DFT results

We ran PBEsol+DMFT on Co₄Sn (R-3m) and found that its electronic heat capacity coefficient γ is 124.00 mJ/(mol K²). When Fe₂VSe₄ (C2/m) is calculated with r2SCAN+rVV10, the energy above hull is 60 meV/atom, the cohesive energy is 4.21 eV/atom, the states at Fermi level is 0.39 per eV per atom, the unenhanced Sommerfeld coefficient is 6.37 mJ/(mol K²) and the density is 5.93 g/cm³. We ran r2SCAN meta-GGA on MgPd₂ (I4/mmm) and found that its energy above hull is 60 meV/atom, its cohesive energy is 3.83 eV/atom, its states at Fermi level is 0.30 per eV per atom, its unenhanced Sommerfeld coefficient is 2.16 mJ/(mol K²) and its density is 8.58 g/cm³. When CuBSeS (Cc) is calculated with r2SCAN meta-GGA, the vibrational entropy (50 K) is 7.6 J/(mol K), the vibrational entropy (100 K) is 27.2 J/(mol K), the vibrational entropy (200 K) is 65.2 J/(mol K), the vibrational entropy (298 K) is 95.2 J/(mol K), the vibrational entropy (600 K) is 157.2 J/(mol K) and the vibrational entropy (1000 K) is 206.4 J/(mol K).